{"formula": "rhombohedral bismuth ferrite", "sg": "R3c", "observed": "density 8.33 g/cm³ (rhombohedral R3c, powder, X-ray density, XRD Rietveld)", "xc": "hybrid DFT (HSE06)", "theoretical direct band gap [eV]": 3.57, "mass per unit volume [g/cm3]": 8.27, "ΔE vs. competing phases [meV atom⁻¹]": 25}